compound & symmetry & system & functional & remark & result \\
\hline
cubic Na$_{2}$Se(110)/cubic Ca$_{3}$SnO(110) heterointerface & - & - & r2SCAN+rVV10 with HSE06 band edges & - & hole barrier from Na$_{2}$Se into Ca$_{3}$SnO -3.23 eV; electron barrier from Ca$_{3}$SnO into Na$_{2}$Se -0.522 eV \\
Ba$_{3}$ZnNb$_{2}$O$_{9}$ & P-3m1, No. 164 & - & the Bethe-Salpeter equation (on r2SCAN's bands) & - & S$_{1}$ exciton binding energy (BSE) 0.804 eV; splitting between the lowest singlet and the lowest bright exciton 121 meV; energy difference ΔE between the first non-dark singlet state and the lowest singlet state 121 meV; total oscillator strength of the lowest bright exciton 0.28 per nm³; lowest bright exciton oscillator strength for optimally polarised light 0.4 per nm³; singlet–triplet exchange splitting of the lowest exciton 225.8 meV \\
NaLiB$_{4}$O$_{7}$ & Fdd2, No. 43 & - & DFT-HSE06 & - & electronic dielectric constant 2.46; refractive index n 1.57; birefringence Δn 0.058; reflectivity below the band gap 0.049; electronic polarisability 9.32 Å³ per formula unit \\
BaCo(PO$_{4}$)F & P2$_{1}$2$_{1}$2$_{1}$, No. 19 & - & r2SCAN+U & - & B/G 2.15; longitudinal speed of sound 5.06 km s⁻¹; shear-wave speed c$_{s}$ 2.71 km s⁻¹; average speed of sound 3.03 km s⁻¹; characteristic Debye temperature Θ 382 K; κ$_{ph}$,min 1.0 W/(m K) \\
BiNb$_{3}$(PO$_{4}$)$_{6}$ & R3, No. 146 & - & DFT-r2SCAN & - & B/G 1.69; longitudinal speed of sound 5.32 km s⁻¹; shear-wave speed c$_{s}$ 3.06 km s⁻¹; average speed of sound 3.40 km s⁻¹; characteristic Debye temperature Θ 413 K; κ$_{ph}$,min 1.1 W/(m K) \\
HfTi$_{2}$Ni$_{4}$Sb$_{4}$ & I-42m, No. 121 & 600 K & DFT-r2SCAN & - & wavenumber below which vibrational modes carry 50% of the heat current 53 1/cm; wavenumber below which vibrational modes carry 90% of the heat current 122 1/cm \\
ordered Hf$_{1.5}$Ti$_{0.5}$Sb & Immm, No. 71 & - & DFT-r2SCAN & - & Hf 5d projected DOS at the Fermi level (states/eV per Hf atom) 0.49; Ti 3d projected DOS at the Fermi level (states/eV per Ti atom) 0.42; Sb 5s projected DOS at the Fermi level (states/eV per Sb atom) 0.007; Sb 5p projected DOS at the Fermi level (states/eV per Sb atom) 0.063 \\
CaScPt & P4/nmm, No. 129 & - & DFT-r2SCAN & - & CIELAB lightness 78; CIELAB a* (+ red, − green) 0.00; CIE 1976 b* coordinate 24; C* value in CIELAB color space 24 \\
Pd$_{2}$PtZn & P4/mmm, No. 123 & - & DFT-r2SCAN & - & elastic modulus c$_{11}$ 295 GPa; elastic modulus c$_{12}$ 118 GPa; elastic modulus c$_{13}$ 173 GPa; elastic modulus c$_{33}$ 233 GPa; elastic modulus c$_{44}$ 94.0 GPa; elastic modulus c$_{66}$ 56.3 GPa \\
Li$_{2}$CeN$_{2}$ & P-3m1, No. 164 & - & DD-r2SCANH & - & theoretical largest eigenvalue gap in the neighborhood of the Fermi level 2.509 eV; theoretical HOMO-LUMO gap 2.509 eV \\
Na$_{2}$Sr$_{3}$PaS$_{6}$ & C2/m, No. 12 & - & r2SCAN+rVV10 & - & net magnetization 0.039 T \\
C$_{38}$H$_{30}$S$_{2}$ & P-1, No. 2 & - & r2SCAN+rVV10 & - & theoretical direct-gap volume deformation potential a$_{V}$ 0.52 eV; B 11.2 GPa \\
Hf2RuAl3 & R-3m & - & DFT-r2SCAN & - & CIELAB lightness 78; CIELAB a* (+ red, − green) 0.00; CIE 1976 b* coordinate 6; C* value in CIELAB color space 6 \\
TlInGa2Br8 & I-4m2 & - & DFT-HSE06 & - & theoretical bandgap 3.4 eV \\
Cmce P(010) on I4/mmm Ba2ZnN2(110) & - & - & r2SCAN+rVV10 with HSE06 band edges & - & hole barrier from P into Ba$_{2}$ZnN$_{2}$ 0.447 eV; electron barrier from Ba$_{2}$ZnN$_{2}$ into P -0.344 eV \\
BaSr$_{2}$AsN & P4/mmm, No. 123 & - & r2SCAN + spin-orbit coupling & The undoped crystal's own electrons and holes change the coefficient by 10 μV/K or more up to 10¹⁹ per cm³ at 300 K, up to 10²⁰ at 600 K and up to 10²⁰ at 900 K, and the second set's often at heavier doping and lower temperature too. Those values, of which some even have their sign reversed, hang on the gap, and on giving electrons and holes the same relaxation time. r2SCAN usually makes a gap too narrow. HSE06 gives these bands a gap of 0.50 eV & undoped electrical conductivity over relaxation time along the a axis at room temperature 0.13 ×10¹⁸ per Ω m s; undoped electrical conductivity over relaxation time along the a axis at 600 K 0.91 ×10¹⁸ per Ω m s; undoped electrical conductivity over relaxation time along the a axis at 900 K 2.4 ×10¹⁸ per Ω m s; intrinsic σ/τ along c at room temperature 0.62 ×10¹⁸ per Ω m s; intrinsic σ/τ along c at 600 K 3.3 ×10¹⁸ per Ω m s; intrinsic σ/τ along c at 900 K 8.0 ×10¹⁸ per Ω m s \\
PbSnTeSe & P21/m & +2.4% shear strain between [100] and [010] & PET-OMat-S (machine-learned potential) & - & softest optical mode frequency at q = 0 (negative if unstable) -26.13 1/cm \\
La5Cu2Ga3Al15 & I4mm & - & DFT-r2SCAN & - & La 5d electron count per atom (filled states) 2.3; centre of gravity of the occupied La 5d states with respect to the Fermi energy -2.41 eV; La 4f electron count per atom (filled states) 0.2; centre of gravity of the occupied La 4f states with respect to the Fermi energy -1.55 eV; Cu 3d electron count per atom (filled states) 9.7; centre of gravity of the occupied Cu 3d states with respect to the Fermi energy -3.72 eV \\
NiSn4 & I4/mmm & +2.4% biaxial strain in the (001) plane & DFT-HSE06 & - & volume per atom 25 A^3/atom \\
PdSO$_{4}$ & C2/c, No. 15 & (110) surface plane, half a plane of Pd termination above 2 O, from the bulk band edges & DFT-r2SCAN & - & surface ionization energy 7.0 eV \\
NaLuO$_{2}$ & P6$_{3}$/mmc, No. 194 & at 4 GPa & N12 & - & theoretical smallest direct gap 4.226 eV \\
C$_{16}$H$_{4}$Br$_{4}$N$_{4}$ & P-1, No. 2 & - & PET-OMAD-S+D3(BJ) (machine-learned potential) & doubtful: it relaxed to a cell whose proportions differ from the given one's by over 8% & softest optical mode frequency at q = 0 (negative if unstable) 46.98 1/cm \\
Y2Pd12Sn7 & P-3 & - & DFT-r2SCAN & - & d$_{NN}$(Pd–Sn) 2.64 Å; d$_{NN}$(Y–Sn) 3.26 Å \\
K$_{4}$CdBr$_{6}$ & R-3c, No. 167 & electron transport & r2SCAN + spin-orbit coupling & - & S (900 K, doping 1e+18 cm⁻³) -539 μV K⁻¹; S (900 K, doping 1e+19 cm⁻³) -342 μV K⁻¹; S (900 K, doping 1e+20 cm⁻³) -159 μV K⁻¹ \\
V$_{12}$PtSn$_{3}$ & Pmmm, No. 47 & - & DFT-r2SCAN & - & Sn 5p electron count per atom (filled states) 3.3; centre of gravity of the occupied Sn 5p states with respect to the Fermi energy -3.50 eV \\
TiTa$_{2}$W$_{3}$ & P4/mmm, No. 123 & - & DFT-r2SCAN & - & volume per atom 17 A^3/atom \\
SrSn$_{4}$(PO$_{4}$)$_{6}$ & R-3, No. 148 & - & DFT-r2SCAN & - & ε(0) 8 \\
PtTe2 & P-3m1 & - & r2SCAN+rVV10 & - & DOS at E$_{F}$ with SOC 0.42 per eV per atom \\
PbHf(AsO$_{4}$)$_{2}$ & C2/m, No. 12 & - & DFT-r2SCAN & - & V$_{zz}$(Pb) -17.0 ×10²¹ V/m²; EFG asymmetry (Pb) 0.66; V$_{zz}$(Hf) -17.7 ×10²¹ V/m²; EFG asymmetry (Hf) 0.21; magnitude of e²qQ/h at the Hf site 1442 MHz; highest-frequency Hf NQR line 308 MHz \\
Sr$_{2}$Pb$_{2}$CuFeO$_{6}$ & Pmc2$_{1}$, No. 26 & - & r2SCAN+U & - & V$_{zz}$(Cu) -10.9 ×10²¹ V/m²; EFG asymmetry (Cu) 0.15; magnitude of e²qQ/h at the Cu site 57.9 MHz; highest-frequency Cu NQR line 29.1 MHz; V$_{zz}$(Fe) 10.7 ×10²¹ V/m²; EFG asymmetry (Fe) 0.06 \\
K$_{3}$NpO$_{4}$(OH)$_{2}$·2H$_{2}$O & P2$_{1}$/c, No. 14 & - & DFT-r2SCAN & - & V$_{zz}$(Np) -64.8 ×10²¹ V/m²; EFG asymmetry (Np) 0.61 \\
CoNiCu3 & I4mm & (110) surface, 3.5 Å film & DFT-PBEsol & - & net magnetic moment μ 0.5 μB per atom \\